Computed values

| compound | space group | measured | functional | bulk modulus [GPa] |
|---|---|---|---|---|
| monoclinic Hf15Ge16Sb | Cm | - | GGA-PBEsol | 132 |
| titanite-type CaSi2O5 | C2/c | bulk modulus = 178.2 GPa (titanite A2/a, isothermal, A2/a phase stable above about 0.2 GPa, K' fixed at 4, high-pressure X-ray diffraction) | vdW-DF-cx, Reuss's bound, as under hydrostatic pressure | 164 |
| Ba4Pt2Au | I-42d | - | r²SCAN | 32 |
| monoclinic Si(SeO3)2 | P21/c | - | r²SCAN | 56 |
| tetragonal Cr2Al | I4/mmm | - | r²SCAN | 119 |
| trigonal YAlTeO6 | P312 | - | r²SCAN | 166 |
| trigonal BaSnSb2O8 | P-3m1 | - | PBEsol+D3(BJ) | 65 |
| tetragonal LaMnPN | P4/nmm | - | r²SCAN | 160 |
| Ca2In5Sn | Pbam | - | r²SCAN | 44 |
| rhombohedral Y3Mg2Sb3O14 | R-3m | - | r²SCAN | 173 |
| tetragonal Nb2MoSn | P42/mmc | - | r²SCAN | 191 |
| ZnSO4·7H2O | P212121 | - | AM05 | 25 |
| tetragonal YCo2GeSi | I4mm | - | r²SCAN | 148 |
| LiTcO4 | I-4 | - | r2SCAN+rVV10 | 2 |
| orthorhombic AgMg2ScSe4 | Cmmm | - | r2SCAN+rVV10 | 71 |
| tetragonal LuCuAsO | P4/nmm | - | r²SCAN | 92 |
| orthorhombic ordered W1.5Mo1.5B2 | Amm2 | - | r²SCAN | 332 |
| orthorhombic BaSr2MoN4 | Pmn21 | - | r²SCAN | 72 |
| hexagonal Mg3Y3ZnSi2 | P-62m | - | GGA-PBEsol | 72 |
| Ruddlesden–Popper Sr3Zr2O7 | Cmc21 | - | r²SCAN | 138 |
| monoclinic Sc3Pt7Si4 | C2/m | - | r²SCAN | 184 |
| monoclinic indium disilicate | C2/m | - | r²SCAN | 171 |
| monoclinic Ga2AlAsSe3 | Cm | - | r²SCAN | 44 |
| Ba6SrNi2O9 | I4mm | - | r2SCAN+U | 87 |
| monoclinic Mg2CdZnSe3S | Cm | - | PET-OMAD-S (machine-learned potential) | 53 |
| orthorhombic Au2TiAl | Pmmn | - | r²SCAN | 155 |
| monoclinic BaSr2CaS4 | P2/m | - | PET-OMat-S (machine-learned potential) | 48 |
| tetragonal calcium tungstate | I41/amd | CaWO4 (scheelite, I41/a): bulk modulus = 76.5 GPa (single crystal, 298 K, adiabatic) | r²SCAN | 81 |
| rhombohedral lanthanum bromide | R-3 | - | LDA | 9 |
| orthorhombic Y6RuCu5 | Cmmm | - | r²SCAN | 80 |
| tetragonal Sc2MnGe2 | P4/mbm | - | r²SCAN | 89 |
| Cr2RhWO8 | Cmmm | - | r2SCAN+U | 236 |